Simulation summary

DFT (r2SCAN) gives BaAgInF6 (P312) a powder d of 0.19 pm/V, a largest d with pump and harmonic polarised alike of 0.28 pm/V and a Miller ratio of 0.104 pm/V.
DFT (r2SCAN) gives LaY2Pd2Al7 (R-3m) an elastic constant (C11) of 175 GPa, an elastic constant (C12) of 49.4 GPa, an elastic constant (C13) of 58.1 GPa, an elastic constant (C33) of 187 GPa, an elastic constant (C44) of 67.7 GPa and an elastic constant (C14) of -3.5 GPa.
r²SCAN+U gives tetragonal Pu₂Rb₂O₅ (P4/mmm) a magnetic moment of 0.00 μB per atom.
r²SCAN with HSE06 band edges predicts that interstitial Ca in Ca2Ge7O16 (P-4b2) (in the growth that favours it most) (remark: further charges may be stable) has a formation energy with Fermi level at valence band top (charge +2) of -6.01 eV.
DFT (PBEsol) predicts that monoclinic CdPbSrO₂ICl (Cm) (remark: without LO-TO splitting) has a highest zone-center phonon of 513 cm⁻¹.
TM gives tetragonal Mo₂NbZrGe₂ (P4mm) a volume of 16.8 Å³ per atom.
DFT (r2SCAN) gives ScIn2 (I41/amd) a unscreened plasma energy of free electrons of 3.43 eV, a least unscreened plasma energy over polarisations of 2.41 eV, a lowest plasmon of 12.43 eV, a plasmonic quality −ε1/ε2 at 633 nm of 0.27, a sunlight absorbed by an opaque piece of 37 % and a daylight through a 10 nm film of 19 %.
vdW-DF-cx gives trigonal Sn₂HfBa₃O₉ (P-3m1) a formation energy of -2.84 eV per atom.
hybrid DFT (HSE06) predicts that orthorhombic In₂GaBBi₂Sb₂ (Pmm2) has a calculated band gap of 0.00 eV.
DD-r²SCANH with spin-orbit coupling gives rhombohedral In₄HgP₄S (R3m) a calculated band gap of 1.24 eV.
r²SCAN shifted to the HSE06 gap gives monoclinic Cu₅Na₈O₁₀ (Cm) a refractive index at long wavelengths of 2.17, an electronic permittivity of 4.69, a birefringence at long wavelengths of 0.997, a birefringence at 589 nm of 1.174 and an onset of direct absorption at 1 per μm of 1.84 eV.
DFT (r2SCAN) predicts that tau-AlMn has a magnetic moment of 0.00 μB per atom.